Calculated properties

* cubic Ba<sub>2</sub>UCoS<sub>6</sub> (Fm-3m), point defect v<sub>U</sub> (q = 0), 40-atom cell, chemical potentials of the pure elements: AM05 (remark: doubtful: it includes the strain energy of another functional's geometry) energy of formation 6.07 eV
* rhombohedral MgLaPt<sub>4</sub>Al<sub>2</sub> (R-3m), point defect Pt<sub>i</sub> (q = 0), 32-atom cell, chemical potentials of the pure elements: HSE06 (remark: doubtful: it includes the strain energy of another functional's geometry) energy of formation 0.29 eV
* trigonal SiP (P-3m1), point defect v<sub>P</sub> (q = 0), P-rich environment, 36 atoms per supercell: PET-OMat-S+D3(BJ) (machine-learned potential) energy of formation 2.44 eV
* BiSb3F20 (C2), neutral Bi vacancy, Bi-rich: r2SCAN+rVV10 energy of formation 12.50 eV
* hexagonal TaCrGaC (P-6m2), point defect v<sub>Cr</sub> (q = 0), 32-atom cell, chemical potentials of the pure elements: r²SCAN energy of formation 2.38 eV
* trigonal Sn<sub>7</sub>Ge<sub>9</sub> (P3m1), point defect v<sub>Sn</sub> (q = 0) (site 2 of 7), Ge-rich environment, 48 atoms per supercell: r2SCAN+D3(BJ)-ATM (remark: doubtful: it includes the strain energy of another functional's geometry) energy of formation 2.74 eV
* tetragonal Pd<sub>5</sub>Se<sub>8</sub> (I-4m2), point defect Se<sub>i</sub> (q = 0), Pd-rich environment, 26 atoms per supercell: LDA (remark: doubtful: it includes the strain energy of another functional's geometry) energy of formation 0.29 eV
* tetragonal Na<sub>2</sub>Zn<sub>2</sub>O<sub>3</sub> (P4<sub>3</sub>2<sub>1</sub>2), point defect v<sub>O</sub> (q = 0), Wyckoff position 8b (0.01, 0.74, 0.59), in the O-rich limit: r²SCAN energy of formation 4.14 eV
* orthorhombic Pb<sub>2</sub>SeTe (Pmmn), point defect Pb<sub>i</sub> (q = 0), 32-atom cell, chemical potentials of the pure elements: vdW-DF3-opt1 (remark: doubtful: it includes the strain energy of another functional's geometry) energy of formation 1.68 eV
* tetragonal SnSi<sub>3</sub> (P-4m2), point defect v<sub>Si</sub> (q = 0) (next to 2 Si and 2 Sn), Si-rich environment, 32 atoms per supercell: PET-OMat-S (machine-learned potential) energy of formation 1.78 eV
* tetragonal Pt<sub>11</sub>Ge<sub>6</sub> (P-4m2), point defect v<sub>Pt</sub> (q = 0), at the Pt-rich extreme: r²SCAN energy of formation 1.02 eV
* PbSnS2 (P-1), neutral Pb vacancy, 32-atom cell, from the pure elements: SevenNet-0 (machine-learned potential) energy of formation 0.54 eV
* rhombohedral InSb<sub>2</sub>Te<sub>4</sub> (R-3m), point defect v<sub>Te</sub> (q = 0), Te-rich growth conditions, 6c site at fractional coordinates (0, 0, 0.13): r2SCAN+rVV10 energy of formation 1.21 eV
* aluminate sodalite Cd<sub>4</sub>Al<sub>6</sub>O<sub>12</sub>S, point defect v<sub>Al</sub> (q = 0), 46-atom cell, chemical potentials of the pure elements: PBEsol energy of formation 13.50 eV
* cubic W(AsO<sub>3</sub>)(AsO<sub>4</sub>) (P2<sub>1</sub>3), point defect v<sub>O</sub> (q = 0), at the O-rich extreme: r2SCAN+U energy of formation 0.61 eV
* ZrTa2Al4 (I4/mmm), neutral Ta vacancy, 28-atom cell, from the pure elements: PBEsol energy of formation 2.60 eV
* TaNbPd (P4/nmm), neutral Nb-on-Ta antisite, 24-atom cell, from the pure elements: HSE06 (remark: doubtful: it includes the strain energy of another functional's geometry) energy of formation 0.14 eV
* trigonal Te (P3121), neutral Te interstitial, 27-atom cell, from the pure elements: PBEsol (remark: doubtful) energy of formation 2.09 eV
* rhombohedral BiInO<sub>2</sub> (R-3m), point defect v<sub>Bi</sub> (q = 0), at the Bi-rich extreme: r2SCAN+rVV10 energy of formation 0.62 eV
* ZrTaNb2 (P4/mmm), neutral Zr-on-Ta antisite, 32-atom cell, from the pure elements: rev-vdW-DF2 (remark: doubtful: it includes the strain energy of another functional's geometry) energy of formation 0.24 eV
* tetragonal Tl<sub>5</sub>Te<sub>2</sub>Br (I4/mcm), point defect Tl<sub>Te</sub> (q = 0), 32-atom cell, chemical potentials of the pure elements: vdW-DF-cx (remark: doubtful: it includes the strain energy of another functional's geometry) energy of formation 2.24 eV
* Ta5VC3 (P3m1), neutral Ta vacancy (site 3 of 5), 36-atom cell, from the pure elements: PET-OMAD-S (machine-learned potential) energy of formation 4.57 eV
* V6IrGa (Pm-3), neutral V-on-Ir antisite, 32-atom cell, from the pure elements: PET-OMAD-S (machine-learned potential) energy of formation 2.22 eV
* tetragonal CdSn<sub>2</sub>Te<sub>3</sub> (I4/mmm), point defect v<sub>Sn</sub> (q = 0), 30-atom cell, chemical potentials of the pure elements: PBEsol energy of formation 0.57 eV
* monoclinic Cd<sub>2</sub>Zn<sub>2</sub>SeTe<sub>3</sub> (Pm), point defect Cd<sub>Zn</sub> (q = 0) (next to 1 Se and 3 Te), 32-atom cell, chemical potentials of the pure elements: HSE06 (remark: doubtful: it includes the strain energy of another functional's geometry) energy of formation 0.14 eV
* orthorhombic MoO<sub>3</sub> (Cmcm), point defect v<sub>O</sub> (q = 0), O-rich growth conditions, 4c site at fractional coordinates (0, 0.22, 0.25): r2SCAN+rVV10 (remark: Another defect let the crystal relax to a form that is 9 meV per atom lower, so the crystal is unstable at 0 K, and these numbers are for the undistorted form) energy of formation 0.54 eV
* tetragonal Zn<sub>3</sub>BeS<sub>4</sub> (I-42m), point defect v<sub>S</sub> (q = 0), at the S-rich extreme: r²SCAN energy of formation 3.83 eV
* rock-salt HgSe (Fm-3m), neutral Hg vacancy, Hg-rich: r²SCAN (remark: Another defect let the crystal relax to a form that is 8 meV per atom lower, so the crystal may be unstable, though in a metal so small a gain may come from the sampling of k-points) energy of formation 1.25 eV
* monoclinic TiNb<sub>2</sub>O<sub>7</sub> (Cm), point defect v<sub>O</sub> (q = 0), 2a site (0.5, 0, -0.0), O-rich conditions: r²SCAN (remark: Another defect let the crystal relax to a form that is 3 meV per atom lower, so the crystal is unstable at 0 K, and these numbers are for the undistorted form) energy of formation 1.94 eV
* tetragonal Sr<sub>2</sub>MgRh<sub>4</sub>Ge<sub>3</sub> (P-4m2), point defect Ge<sub>Rh</sub> (q = 0) (site 2 of 3), 30-atom cell, chemical potentials of the pure elements: HSE06 (remark: doubtful: it includes the strain energy of another functional's geometry) energy of formation 2.39 eV
* tetragonal Hf<sub>2</sub>TiO<sub>6</sub> (P4<sub>2</sub>/mnm), point defect v<sub>Hf</sub> (q = 0), at the Hf-rich extreme: r²SCAN energy of formation 15.69 eV
* Ti2FeRh2CuAl2 (P-4m2), neutral Ti-on-Fe antisite, 32-atom cell, from the pure elements: r2SCAN+rVV10 (remark: doubtful: it includes the strain energy of another functional's geometry) energy of formation -0.14 eV